According to PBEsol, VZn5Pt3 (space group Imm2) (remark: another spin order may be lower) has a magnetic moment of 1.34 μB per formula unit.
According to r²SCAN, yttrium indium nitride (YInN2) (space group Pmma, no. 51) has a total spin moment of 0.00 μB/formula unit.
At the r²SCAN level, YCo2SiAs (space group I4mm) (remark: another spin order may be lower) shows a total spin moment per formula unit of 1.43 μB.
According to r²SCAN, CoTl8O (space group P4/nmm) has a magnetic moment of 0.00 μB per formula unit.
At the r²SCAN level, Ti11MoRe2Os2B16 (space group Pmm2) shows a net moment per formula unit of 0.00 μB.
According to r²SCAN, CaLaAlO4 (space group P212121) has a total magnetic moment of 0.00 μB/formula unit.
At the PBE0 level, NaLiGeF6 (space group P312, no. 149) shows a net magnetic moment of 0.00 μB per formula unit.
At the r2SCAN+rVV10 level, indium chromium sulfide (InCrS2) (space group R3m, no. 160) (remark: the magnetic order is undecided) shows a magnetic moment of 3.01 μB/formula unit.
At the PBE+U level, calcium manganese copper oxide (Ca2Mn2CuO5) (space group Cmmm, no. 65) shows a net magnetic moment of 0.00 μB per formula unit.
At the r²SCAN level, calcium titanium tin oxide (CaTi2SnO6) (space group P21/m, no. 11) shows a magnetic moment of 0.00 μB/formula unit.
According to PBEsol, AcCuSeO6 (space group P312, no. 149) (remark: doubtful: two programs disagree under PBEsol; another spin order may be lower) has a net magnetic moment of 2.00 μB/formula unit.
At the HSE06+D3 level, LaYO2I2 (space group P21/m, no. 11) shows a total magnetic moment per formula unit of 0.00 μB.
At the LAK level, HfCrNO (space group R3m, no. 160) (remark: another spin order may be lower) shows a magnetic moment per formula unit of 1.00 μB.
According to r2SCAN+rVV10, platinum tin oxide (PtSnO) (space group R32, no. 155) has a total spin moment of 0.00 μB/formula unit.
According to PW91, TiAg (space group Pm-3m) (remark: another spin order may be lower) has a total spin moment of 1.02 μB per formula unit.
According to PBE, lead fluoride sulfate (space group C2/c, no. 15) has a total spin moment of 0.00 μB/formula unit.
At the HSEsol level, scandium aluminate perovskite (space group Pnma, no. 62) shows a magnetic moment of 0.00 μB/formula unit.
According to r2SCAN-L, InFeIr2 (space group Fm-3m) (remark: another spin order may be lower) has a magnetic moment of 4.44 μB per formula unit.
At the r²SCAN level, Ni2RuPd intermetallic (space group P4/mmm, no. 123) shows a net moment per formula unit of 0.00 μB.
At the r²SCAN level, GdNi3Al9 intermetallic (space group R32, no. 155) shows a magnetic moment of 0.00 μB per formula unit.
At the PBE level, lead manganese mercury oxide (Pb2MnHgO4) (space group P4/mmm, no. 123) shows a magnetic moment of 0.00 μB per formula unit.
At the r2SCAN+U level, SrMnGeO5 (space group P-3m1, no. 164) shows a magnetic moment per formula unit of 0.00 μB.
According to r²SCAN, thallium(I) orthovanadate (space group P63, no. 173) has a magnetic moment of 0.00 μB/formula unit.
According to PBEsol, terbium thallium sulfide (TbTlS2) (space group R-3m, no. 166) (remark: other calculations of this phase find no net moment) has a magnetic moment of 6.00 μB per formula unit.